Computed values

Crystal; Space group; Functional; Net moment [μB per atom]
inverse perovskite AlSc₃C; -; r²SCAN+rVV10; 0.00
Sn₂MnLi₃O₇; C2/c, monoclinic; r²SCAN+U; 0.00
ZrV₂O₇ (zirconium pyrovanadate); R3̄, rhombohedral; r2SCAN; 0.00
CdAu₂La; Fm3̄m, cubic; r2SCAN; 0.00
ThCs₂Cl₆; Fm3̄m, cubic; PBEsol; 0.00
WSi₂N₄; P6₃/mmc, hexagonal; r²SCAN+rVV10; 0.00
TaSr₃NaO₆; R3̄c, rhombohedral; r²SCANh; 0.00
GaPBr₄Cl₄; I4̄, tetragonal; r²SCAN+rVV10; 0.00
ZrO(OH)2·6H2O; P2/m; r²SCAN+rVV10; 0.00
ZrCaGeO₅; P1̄, triclinic; PBE; 0.00
NaBeH3; P212121; HSE06; 0.00
Mo₂BaAs₂; Immm, orthorhombic; r2SCAN; 0.00